First-principles data

[r²SCAN+U] double perovskite Ca2FeWO6: calculated band gap = 1.77 eV
[PBEsol0] Mg6SSe2Te3 in No. 6: calculated band gap = 3.35 eV
[r²SCAN+rVV10] C17H13CuN3O6 in No. 5: calculated band gap = 1.54 eV
[HSE06] Sr5Fe5O14 in No. 47: calculated band gap = 0.00 eV
[HSE06] CaSe2 in No. 140: calculated band gap = 1.26 eV
[HSE06] Cs6Po2O in No. 164: calculated band gap = 2.32 eV
[DD-r²SCANH with spin-orbit coupling] CuAu-I ordered In0.5Ga0.5As: calculated band gap = 0.60 eV; vs experimental value: In0.5Ga0.5As (alloy, F-43m): band gap 0.75 eV
[HSE06] ScSbSe (110) in No. 129, 8.0 Å film: calculated band gap = 0.00 eV
[HSE06] Ac3ScP2N6 in No. 164: calculated band gap = 1.89 eV
[HSE06+D3] ZrAt2 in No. 194: calculated band gap = 0.52 eV
[HSE06] InTaO4 in No. 30: calculated band gap = 5.09 eV
[r²SCAN+rVV10] ScBr2Cl in No. 12: calculated band gap = 3.20 eV
[HSE06] La10MgTi7O30 in P3: calculated band gap = 3.80 eV
[HSE06] GeIrO4 in No. 14: calculated band gap = 1.44 eV
[HSE06] KTlSnF6 in P-31c: calculated band gap = 5.60 eV
[rev-vdW-DF2] Ti2PtS4Se2 in No. 8: calculated band gap = 0.24 eV
[rVV10] CoPt2In3 in No. 164: calculated band gap = 0.00 eV
[HSE06] Rb3LiOsO4 in No. 15: calculated band gap = 2.12 eV
[evGW@r²SCAN] GaBiTe2 in No. 12: calculated band gap = 0.31 eV
[HSE06] Bi2Se3 in P21/m: calculated band gap = 1.35 eV; vs experimental value: Bi2Se3 (R-3m): band gap 0.3 eV (298 K)
[HSE06] AgPb(BF4)F2 in P1: calculated band gap = 4.97 eV
[HSE06+D3(BJ)] C10H10Br4N2Zn in No. 14, on the lattice of C10H10Cl4N2Zn: calculated band gap = 2.91 eV
[HSE06] NaCoZrSe3 in No. 11: calculated band gap = 0.89 eV
[HSE06] Sc3Pd2Cu (10-10) in No. 164, 11.9 Å film: calculated band gap = 0.00 eV